We ran r2SCAN on CoGeSe (space group P2_1) and found that its energy offset between the first and second valence bands is 0.14 eV.
We ran r2SCAN on Hf2PtGe2 (space group C2/m) and found that its enthalpy of formation is -0.81 eV/atom.
We ran r2SCAN on ScCuAl (space group Imma) and found that its 450 nm reflectance is 39 %, its 550 nm reflectance is 52 %, its 633 nm reflectance is 60 % and its 650 nm reflectance is 61 %.
When MoRu7 (space group Fmm2) is calculated with TM, the density of states within about 0.2 eV of the Fermi energy is 0.779 states/eV per atom.
When DyCu2Ga3 (space group P6/mmm) is calculated with phonons alone in r2SCAN, at 300 K, the r2SCAN electron mean free path at room temperature is 9.8 nm.
When ordered ScSe0.75S0.25 (space group Cmmm) is calculated with r2SCAN, the elastic stiffness constant C11 is 153 GPa, the elastic stiffness constant C12 is 34.1 GPa, the elastic stiffness constant C13 is 88.5 GPa, the elastic stiffness constant C22 is 200 GPa, the elastic stiffness constant C23 is 37.2 GPa and the elastic stiffness constant C33 is 147 GPa.
When Tl3ScPu2S6 (space group C2/m) is calculated with r2SCAN+rVV10 shifted to the HSE06 gap, the refractive index extrapolated to infinite wavelength is 2.61, the electronic part of the relative permittivity (ε_el) is 6.83, the refractive index at 589 nm is 2.86, the static electronic birefringence is 0.061, the double refraction for 589 nm light is 0.174 and the photon energy at which the direct absorption coefficient reaches 1 μm⁻¹ is 2.23 eV.
We ran r2SCAN+U+rVV10 on WF5 (space group C2/c) and found that its magnetic moment at the W site is 0.42 Bohr magnetons.
We ran r2SCAN on TlAg2AsS4 (space group I222) and found that its energy offset between the first and second valence bands is 0.90 eV.
We ran r2SCAN with spin–orbit coupling on BiZnInS4 (space group Imma) (remark: The undoped crystal's own electrons and holes change the coefficient by 10 μV/K or more up to 10¹⁹ per cm³ at 900 K, and the second set's often at heavier doping and lower temperature too. Those values hang on the gap, and on giving electrons and holes the same relaxation time. r2SCAN usually makes a gap too narrow. HSE06 gives these bands a gap of 1.20 eV) and found that its intrinsic σ/τ at 600 K is 0.0038 ×10¹⁸ per Ω m s and its intrinsic σ/τ at 900 K is 0.089 ×10¹⁸ per Ω m s.
We ran PET-MAD-S 1.6 (machine-learned potential) on Ta4W2Mo3 (space group P-3m1) and found that its lowest ω_opt(Γ) (< 0 if imaginary) is 79.71 1/cm.
When a KZnF3(100) (Pm-3m)/BaTiO3(100) (P4mm) stack is calculated with r2SCAN+rVV10, the work of separation per unit area is 2.00 J m-2, the minimum interfacial distance is 1.98 angstrom and the interface dipole (ID) is 2.58 eV.
When HfFeIrSn (space group F-43m) is calculated with r2SCAN, the density of states at the Fermi level is 0.37 per eV per atom.
We ran r2SCAN on the (001) face of Be2Sn2AsP3 (space group C2) (terminated by a half-occupied layer of As over Sn, from the bulk band edges) and found that its valence band maximum below the vacuum level is 4.84 eV.
When orthorhombic perovskite lanthanum gallate ((001) in-plane biaxial strain of +1.5%, no out-of-plane cell relaxation) is calculated with PBEsol, the static ε_r is 29.6. Measurements on unstrained LaGaO3 (perovskite, Pnma) find a static permittivity of 25 (298 K).
We ran r2SCAN+U on Sr3La2CoFe4O15 (space group R-3m) and found that its V_zz(La) is -2.39 ×10²¹ V/m², its lanthanum electric field gradient (EFG) asymmetry parameter is 0.00, its absolute value of the nuclear quadrupole coupling constant of lanthanum is 11.9 MHz, its position of the highest-frequency peak in the lanthanum NQR spectrum is 2.55 MHz, its V_zz(Co) is 11.2 ×10²¹ V/m² and its cobalt electric field gradient (EFG) asymmetry parameter is 0.00.
When La4Pd2N (space group C2/m) is calculated with r2SCAN, the elastic stiffness constant C46 is -2.4 GPa.
When Sr2SnSe3 (space group C2/c) is calculated with r2SCAN+rVV10, the cell volume per atom is 29.6 A^3/atom.
When Hg2Cd5S7 (space group I-4m2) is calculated with HSE06, the computed electronic band gap is 1.40 eV.
We ran r2SCAN on BaNiO2 (space group P3_121) (parallel spins) and found that its net magnetic moment μ is 0.50 μB per atom.
We ran r2SCAN+rVV10 on the (0001) face of BaPdAs (space group P-6m2) (terminated by a half-occupied layer of Ba over PdAs) and found that its surface energy is 1.12 J m-2.
When C15H22O (space group P21) is calculated with r2SCAN+rVV10, the computed electronic band gap is 3.46 eV.
We ran r2SCAN on La6Sb4O12Se3 (space group Fd-3m) (evaluated at temperature T = 300 K) and found that its frequency at 50% cumulative lattice thermal conductivity for 100 nm grains is 36 1/cm and its frequency at 90% cumulative lattice thermal conductivity for 100 nm grains is 135 1/cm.
We ran r2SCAN on ScMg2Ag (space group Cmcm) and found that its elastic stiffness constant C11 is 64.0 GPa, its elastic stiffness constant C12 is 46.6 GPa, its elastic stiffness constant C13 is 57.7 GPa, its elastic stiffness constant C22 is 91.8 GPa, its elastic stiffness constant C23 is 46.2 GPa and its elastic stiffness constant C33 is 79.1 GPa.